First-principles data

* Pnma TiB(101) on Fm-3m Mg2Ge(111): r²SCAN+rVV10 with HSE06 band edges (remark: this method failed a lab check: a barrier's change between two metals on one substrate) n-type SBH -0.10 eV, p-type SBH 0.52 eV
* film of Fm-3m Au(111) on Fmmm Rb2P3(111): r²SCAN+rVV10 with HSE06 band edges (remark: this method failed a lab check: a barrier's change between two metals on one substrate) n-type SBH 1.16 eV, p-type SBH 0.201 eV
* I4/mcm Cr5B3(112) on C2/c YNbO4(22-1): r²SCAN+rVV10 with HSE06 band edges (remark: this method failed a lab check: a barrier's change between two metals on one substrate) n-type SBH 1.31 eV, p-type SBH 3.87 eV
* MnSi in contact with GaAs(100): r²SCAN with HSE06 band edges (remark: this method failed a lab check: a barrier's change between two contacts on one III–V crystal; this method failed a lab check: a barrier's change between two nitrides or other such compounds on Si or Ge) n-type SBH 0.576 eV, p-type SBH 0.649 eV
* monolayer MoTe2 in contact with Pd(110): r²SCAN+rVV10 with HSE06 band edges (remark: this method failed a lab check: a barrier's change between two contacts, against spectra) n-type SBH 0.838 eV, p-type SBH 0.538 eV
* film of Fm-3m Au(100) on Fm-3m CrN(100): r²SCAN+rVV10 with HSE06 band edges (remark: this method failed a lab check: a barrier's change between two metals on one substrate) n-type SBH 0.505 eV, p-type SBH 1.11 eV
* monolayer HfS2 in contact with VTe2: r²SCAN+rVV10 with HSE06 band edges (remark: this method failed a lab check: a barrier's change between two contacts, against spectra) n-type SBH 0.274 eV, p-type SBH 1.779 eV
* ZrCr2 on AlGaN2(000-1): r²SCAN with HSE06 band edges (remark: this method failed its lab check) n-type SBH 1.51 eV, p-type SBH 2.68 eV
* polar orthorhombic hafnia-structured HfO2(100)/Pb(111) interface: r²SCAN+rVV10 with HSE06 band edges n-type SBH 1.62 eV
* ZrSi2 on F-terminated diamond(001): r²SCAN with HSE06 band edges (remark: this method failed its lab check) n-type SBH 0.45 eV, p-type SBH 4.85 eV
* 4H-SiC/Sc0.6B0.4O1.5 interface: r²SCAN with hybrid band edges (remark: a learned potential made the glass; this method failed a lab check: barrier for electrons) CBO (Sc0.6B0.4O1.5 relative to 4H-SiC) 1.28 eV
* film of Pbcn W2C(111) on Pnma Sr3GeO(010): r²SCAN+rVV10 with HSE06 band edges (remark: this method failed a lab check: a barrier's change between two metals on one substrate) n-type SBH 0.760 eV, p-type SBH -0.102 eV
* R-3m PdCoO2(01-12) on Cmc21 Rb2Se3(110): r²SCAN+rVV10 with HSE06 band edges (remark: this method failed a lab check: a barrier's change between two metals on one substrate) n-type SBH 0.680 eV, p-type SBH 0.864 eV
* film of Fm-3m Ca(111) on Immm Sr2PdO3(001): r²SCAN+rVV10 with HSE06 band edges (remark: this method failed a lab check: a barrier's change between two metals on one substrate) n-type SBH 0.341 eV, p-type SBH 1.69 eV
* Ge impurity on the Ga site at the Au(001)/GaAs(001) interface, 1.56×10¹⁴ cm⁻²: r2SCAN meta-GGA (remark: an idealized interface; this method failed its lab check on Si and Ge) electron SBH 0.47 eV, p-type Schottky barrier height 0.49 eV
* P63/mmc Zn(0001) on F-43m AlAs(110): r²SCAN+rVV10 with HSE06 band edges (remark: this method failed a lab check: a barrier's change between two metals on one substrate) n-type SBH 0.888 eV, p-type SBH 1.09 eV